[DFT (r2SCAN)] Dy4NiRh3 in #47: volume = 19 Å³ per atom